Calculated properties

## Zn2GeSiP4 [I-4, no. 82], As substituting for Si, in the growth that favours it most
r²SCAN with HSE06 band edges results
defect formation energy E^f for a mid-gap Fermi level: 1.10 eV

## Ba2VO4 [P21/c, no. 14], V 2p3/2
r²SCAN+U results
core-level binding energy referenced to the VBM: 516.05 eV

## ordered GeSe0.25S0.75 [Pm, no. 6]
r²SCAN + spin-orbit coupling results
remark: The undoped crystal's own electrons and holes change the coefficient by 10 μV/K or more up to 10¹⁹ per cm³ at 900 K, and the second set's often at heavier doping and lower temperature too. Those values hang on the gap, and on giving electrons and holes the same relaxation time. r2SCAN usually makes a gap too narrow. HSE06 gives these bands a gap of 1.05 eV
Seebeck coefficient S (undoped, DOS scattering, 600 K): -368 μV K⁻¹
Seebeck coefficient S (undoped, DOS scattering, 900 K): -290 μV K⁻¹

## MgPdPt2O6 [Cmmm, no. 65], at 300 K
r2SCAN results
median heat-carrier MFP: 120 nm
median phonon group velocity (heat-carrying modes): 3.2 km s⁻¹
median phonon scattering time for heat-carrying modes: 31 ps

## CsC7Te [R-3, no. 148]
r²SCAN+rVV10 results
volume per atom: 19.2 A^3/atom

## Ta6VMo5C2N6 [P4mm, no. 99], middle pair
r²SCAN+D3(BJ)-ATM results
density of states within about 0.4 eV of the Fermi energy: 0.426 states/eV per atom
defect pairing energy (negative when pairing is favourable): -0.132 eV

## ScPt2 [I41/amd, no. 141]
Meep, on r²SCAN results
wire-grid polarizer extinction ratio at 365 nm: 35.2 dB
WGP transmittance at 365 nm: 65 %

## Fe2Ir6Zn [P42/mnm, no. 136], Mössbauer signal from 193Ir nuclei
r2SCAN results
average isomer shift relative to Ir metal: 0.25 mm/s

## Hf4CuC2 [Cmcm, no. 63]
r2SCAN results
ρλ along the worst axis: 40.6 ×10⁻¹⁶ Ω m²

## NiFe2Se4 [C2/m, no. 12]
r2SCAN results
electric field gradient (EFG) Vzz at nickel nuclei: 1.00 ×10²¹ V/m²
EFG asymmetry parameter η at the Ni site: 0.57
magnitude of CQ(Ni): 3.93 MHz
highest Ni NQR frequency: 2.07 MHz
electric field gradient (EFG) Vzz at iron nuclei: -4.14 ×10²¹ V/m²
EFG asymmetry parameter η at the Fe site: 0.19

## TmWC2 [Pnma, no. 62]
r2SCAN results
ωp: 3.36 eV
Fermi-surface rms average of vF: 4.47 ×10⁵ m/s
resistivity–mean free path product (ρλ): 20.9 ×10⁻¹⁶ Ω m²
plasma frequency along the direction where it is lowest: 2.56 eV
maximum plasma frequency: 3.95 eV
product of bulk resistivity and mean free path (ρ0λ) along the optimal axis: 16.4 ×10⁻¹⁶ Ω m²

## Ti4GaSiC2 [P-6m2, no. 187]
rSCAN results
remark: doubtful: it includes the strain energy of another functional's geometry
enthalpy of formation: -0.89 eV atom⁻¹

## RaCu2TiS4 [P3121, no. 152]
r²SCAN+rVV10 results
volume per atom: 22.2 A^3/atom

## LaGe5 [Immm, no. 71], +1.5% biaxial strain in the (100) plane
PBEsol results
lowest zone-centre optic mode frequency (negative when imaginary): 77.43 1/cm

## Fe3Al2Si [P-3m1, no. 164]
r2SCAN results
D(EF): 0.46 per eV per atom

## 2H-niobium ditelluride
r²SCAN+rVV10 results
ρλ along the worst axis: 537 ×10⁻¹⁶ Ω m²